Simulation summary

1. InGa5As4 [R3m]: HSE06 + SOC undoped Seebeck coefficient with scattering by density of states (300 K) -30 μV/K, undoped Seebeck coefficient with scattering by density of states (600 K) -45 μV/K, undoped Seebeck coefficient with scattering by density of states (900 K) -49 μV/K
2. FeGeOSe [Pca21]: r²SCAN+rVV10 field gradient Vzz (O) 3.02 ×10²¹ V/m², field gradient's asymmetry (O) 0.95, quadrupole coupling size (O) 1.87 MHz, highest NQR line (O) 0.498 MHz, field gradient Vzz (Se) -14.8 ×10²¹ V/m², field gradient's asymmetry (Se) 0.46
3. Ba4CuGa4 [P42/nmc]: r2SCAN states at the Fermi level 0.25 per eV per atom
4. Ca3Sc [Pbcm]: r2SCAN density 1.78 g/cm³, energy above competing phases 21 meV/atom, cohesive energy 2.55 eV/atom, states at Fermi level 1.08 per eV per atom
5. InAlN2 [R-3m], +2.4% biaxial strain in the (0001) plane: r2SCAN lattice constant a 3.150 Å, lattice constant c 15.15 Å, density 6.497 g/cm³, mean distance to the nearest neighbour 2.171 Å, shortest distance from In to its first shell of neighbours 2.311 Å, longest distance from In to its first shell of neighbours 2.311 Å
6. Ca3YMg4 [P4/mmm]: r2SCAN elastic constant (C11) 41.5 GPa, elastic constant (C12) 25.0 GPa, elastic constant (C13) 24.6 GPa, elastic constant (C33) 39.8 GPa, elastic constant (C44) 31.1 GPa, elastic constant (C66) 33.4 GPa
7. Na2PbUBr8 [P2/m]: HSE06 sizes of the largest moments within atomic spheres (U) 1.94 μB
8. TlLuTe2 [R-3m], magnesium substituting for lutetium: the study of a defect (r²SCAN+rVV10, against HSE06's band edges) defect's formation energy in mid-gap, under the growth that favours it -0.72 eV
9. K5AgO2Po [P4/mmm]: PET-MAD-S 1.6 (machine-learned potential) elastic constant C44 6.97 GPa, Poisson's ratio (Hill average) 0.304, longitudinal speed of sound in a polycrystal 3.361 km/s, transverse speed of sound in a polycrystal 1.782 km/s, elastic Debye temperature 190.3 K
10. PdAg2Au3 [P21/m]: r2SCAN interband ε2 (3 eV) 8.1, interband ε2 (5 eV) 4.6
11. CdZn7Se8 [F-43m]: r2SCAN strongest infrared line 198 cm-1, strongest infrared line's intensity 1149 km/mol, total infrared intensity 2769 km/mol, highest polar longitudinal frequency 243 cm-1
12. C28H28Cu2I2N6S2 [P-1]: r²SCAN+rVV10 volume 11 Å³ per atom
13. interface between amorphous Ta0.6Nb0.4O1.52N0.65 and GaN: r²SCAN with hybrid band edges (remark: a learned potential made the glass) hole barrier 0.085 eV
14. Rb2TeF6 [I4/m]: r2SCAN nearest neighbours (Te–F) 2.07 Å, nearest neighbours (Rb–F) 2.89 Å
15. Gd3Mg3PtGe2 [P-62m]: r2SCAN quadrupole coupling size (Mg) 5.04 MHz, highest NQR line (Mg) 1.39 MHz, field gradient Vzz (Ge) -5.30 ×10²¹ V/m², field gradient's asymmetry (Ge) 0.04, quadrupole coupling size (Ge) 25.1 MHz, highest NQR line (Ge) 4.18 MHz
16. Rb2KPdF6 [I4/m]: HSE06 sizes of the largest moments within atomic spheres (Pd) 0.62 μB, sizes of the largest moments within atomic spheres (F) 0.12 μB
17. LuB2C2 [P4/mbm], CB electrons: HSE06 + SOC highest power factor over relaxation time (300 K) 1.2 ×10¹⁰ W/(m K² s), highest power factor over relaxation time (600 K) 3.7 ×10¹⁰ W/(m K² s), highest power factor over relaxation time (900 K) 6.3 ×10¹⁰ W/(m K² s)
18. HfMo2B2 [P4/mbm]: r2SCAN density 10.65 g/cm³, energy above competing phases 144 meV/atom, cohesive energy 6.51 eV/atom, states at Fermi level 0.25 per eV per atom
19. Mg5PdPt4 [P4/mmm]: r2SCAN bulk modulus 130 GPa
20. KHgBe2F8 [C2/m]: HSE06 calculated least direct gap 1.16 eV, calculated band gap with spin-orbit coupling 1.14 eV
21. CoFeCrO4 [Imma]: r²SCAN+U mean phonon frequency (Co) 228 cm-1, mean phonon frequency (Fe) 267 cm-1, mean phonon frequency (Cr) 313 cm-1, mean phonon frequency (O) 457 cm-1
22. Ca2In2O5 [Ima2]: r2SCAN mean Bader basin volume (Ca) 12.2 Å³, mean Bader basin volume (In) 13.3 Å³, mean Bader basin volume (O) 15.3 Å³
23. Rb2LuGaBr5Cl [P1]: PET-OMAD-S (machine-learned potential) (remark: doubtful: the cell is unstable against strain in DFT) bulk modulus 19 GPa
24. Y6In2O [Fm-3m], lead substituting for indium, 1 in 8: MN15-L density of states within about 0.4 eV of the Fermi level 0.949 states/eV per atom
25. Mn2Fe [Cmcm]: r2SCAN formation energy 0.1 eV per atom
26. KNbSe2 [P63/mmc]: r²SCAN shifted to the HSE06 gap refractive index at long wavelengths 3.31, electronic permittivity 10.9, refractive index at 589 nm 3.79, birefringence at long wavelengths 0.844, birefringence at 589 nm 1.669, onset of direct absorption at 1 per μm 1.37 eV
27. Ta(110) on top of GaSb(110): r²SCAN+rVV10 shortest distance across 2.64 Å, interface dipole 0.687 eV
28. LaNiSn2 [Cmcm]: r2SCAN volume 24 Å³ per atom
29. La2Rh6B (100) [Fm-3m], outermost layer half a plane of La2Rh2, subsurface Rh4B: r2SCAN tensile surface stress averaged over directions 1.8 N/m
30. BaDyFe2O5 [Pmma]: r²SCAN+U and HSE06 highest polar longitudinal frequency 687 cm-1
31. SrMg5Si3 [Cmcm]: r2SCAN field gradient Vzz (Sr) 4.27 ×10²¹ V/m², field gradient's asymmetry (Sr) 0.31, quadrupole coupling size (Sr) 31.5 MHz, highest NQR line (Sr) 5.21 MHz
32. CaTi2Ir3 [P4/mmm]: LDA+SOC calculated band gap 0.0 eV